AlB2-type YB2
functional: DFT (r2SCAN)
C_V at 50 K: 4.5 J/(mol K)
C_V at 100 K: 17.1 J/(mol K)
C_V at 200 K: 39.9 J/(mol K)
C_V at 298 K: 53.7 J/(mol K)
C_V at 600 K: 68.4 J/(mol K)
C_V at 1000 K: 72.3 J/(mol K)

Sr3AgAu2 (space group Cmmm)
functional: DFT (r2SCAN)
formation energy relative to the convex hull: 61 meV per atom
energy of cohesion: 3.10 eV atom⁻¹
DOS(E_F): 0.73 per eV per atom
Sommerfeld constant without mass enhancement: 10.32 mJ/(mol K²)
crystal density: 7.52 g/cm^3
DFT+SOC formation energy: -0.585 eV atom⁻¹